According to r2SCAN, orthorhombic ordered Mg0.75Zn0.25 (Cmcm) has a C44 of 33.1 GPa, a C55 of 29.9 GPa and a C66 of 26.0 GPa. According to r2SCAN, tetragonal Mg2ZrAg3 (P4/mmm) has a C11 of 110 GPa, a C12 of 65.5 GPa, a C13 of 70.8 GPa, a C33 of 101 GPa, a C44 of 57.9 GPa and a C66 of 45.1 GPa. At the r2SCAN+rVV10 level, antiperovskite Nd3PbN (Pm-3m) shows a C11 of 169 GPa, a C12 of 42.8 GPa and a C44 of 46.9 GPa. According to r2SCAN, hexagonal Sc5ZrAl3 (P63/mcm) has a C11 of 150 GPa, a C12 of 65.1 GPa, a C13 of 29.2 GPa, a C33 of 154 GPa and a C44 of 55.1 GPa. According to r2SCAN+rVV10 and r2SCAN, Ga7AlSb8 (F-43m) has a C11 of 88.5 GPa, a C12 of 40.2 GPa and a C44 of 43.7 GPa. At the r2SCAN level, tetragonal CaLa2Pt4Ge3 (P-4m2) shows a C11 of 142 GPa, a C12 of 73.9 GPa, a C13 of 97.2 GPa, a C33 of 130 GPa and a C66 of 21.9 GPa. According to r2SCAN, tetragonal CaAgInF6 (P42nm) has a C11 of 74.9 GPa, a C12 of 63.9 GPa, a C13 of 60.6 GPa, a C44 of 10.4 GPa and a C66 of 53.0 GPa. At the r2SCAN level, α-KNO3 shows a C11 of 22.7 GPa, a C12 of 11.2 GPa, a C13 of 12.4 GPa, a C22 of 44.4 GPa, a C23 of 18.9 GPa and a C33 of 36.6 GPa.